{"formula": "In₂Se₃ (indium(III) selenide)", "sg": "#9", "case": "(0 1 0)-oriented surface, In-terminated, with Se beneath, from the bulk band edges", "xc": "DFT-HSE06", "surface electron affinity χ [eV]": 5.2, "measured": "In2Se3 (α): surface electron affinity 3.6 eV (nanostructure, 57 nm thick nanosheet)"}
{"formula": "Rb₂CdF₂Cl₂", "sg": "#139", "case": "(1 0 0)-oriented surface, 11.4 Å film", "xc": "DFT-PBEsol", "surface electron affinity χ [eV]": 2.5}
{"formula": "double perovskite Mn₂CrSbO₆", "case": "(1 0 1)-oriented surface, O-terminated, with O and O beneath, from the bulk band edges", "xc": "DFT-HSE06", "surface electron affinity χ [eV]": 3.2}
{"formula": "Mg₃HgTe₄", "sg": "#215", "case": "(1 0 0)-oriented surface, terminated by half a plane of MgHg, with 2 Te beneath, from the bulk band edges", "xc": "DFT-HSE06", "surface electron affinity χ [eV]": 4.9}
{"formula": "SmMg₂H₇", "sg": "#92", "case": "(0 0 1)-oriented surface, terminated by half a plane of H, with Mg, H, SmH₃, H, Mg, 2 H, Mg, H, SmH₃, H, Mg, 2 H, Mg, H, SmH₃, H, Mg and 2 H beneath, from the bulk band edges", "xc": "DFT-r2SCAN", "remark": "4f levels left out", "surface electron affinity χ [eV]": 3.7}
{"formula": "CdZnS₂", "sg": "#115", "case": "(0 0 1)-oriented surface, terminated by half a plane of Zn, with S beneath, from the bulk band edges", "xc": "DFT-HSE06", "surface electron affinity χ [eV]": 3.8}
{"formula": "Zn8Se7S", "sg": "F-43m", "case": "(100) surface, ending in half a plane of Zn over Se3S, from the bulk band edges", "xc": "DFT-r2SCAN", "surface electron affinity χ [eV]": 3.7}
{"formula": "hexagonal La2O2S", "sg": "P-3m1", "case": "(11-20) surface, 6.0 Å film", "xc": "DFT-r2SCAN", "surface electron affinity χ [eV]": 1.5}
{"formula": "LaInO₃ (lanthanum indate)", "sg": "#11", "case": "(0 1 0)-oriented surface, 4.1 Å film", "xc": "HISS+SOC", "surface electron affinity χ [eV]": 2.0}
{"formula": "tetragonal cesium pertechnetate", "case": "(0 0 1)-oriented surface, 13.9 Å film", "xc": "DFT-r2SCAN", "surface electron affinity χ [eV]": 3.6}
{"formula": "KLi₃GeO₄", "sg": "#2", "case": "(0 0 1)-oriented surface, O-terminated, with O and Li beneath, from the bulk band edges", "xc": "DFT-r2SCAN", "surface electron affinity χ [eV]": 1.2}
{"formula": "MgAs₂", "sg": "#98", "case": "(1 1 0)-oriented surface, terminated by half a plane of Mg, with 2 As beneath, from the bulk band edges", "xc": "DFT-HSE06", "surface electron affinity χ [eV]": 3.4}
{"formula": "MgCd₂Se₃", "sg": "#44", "case": "(0 1 0)-oriented surface, 6.4 Å film", "xc": "DFT-HSE06", "surface electron affinity χ [eV]": 3.7}
{"formula": "PbNiF6", "sg": "R-3", "case": "(10-11) surface, ending in half a plane of Ni over F, from the bulk band edges", "xc": "r2SCAN+U", "surface electron affinity χ [eV]": 7.8}
{"formula": "Cu₂MgSnTe₄", "sg": "#121", "case": "(1 0 1)-oriented surface, terminated by half a plane of Mg, with Te beneath, from the bulk band edges", "xc": "DFT-HSE06", "surface electron affinity χ [eV]": 4.7}
{"formula": "NaGdO₂", "sg": "#141", "case": "(0 0 1)-oriented surface, O-terminated, with NaGd beneath, from the bulk band edges", "xc": "DFT-r2SCAN", "surface electron affinity χ [eV]": 0.1}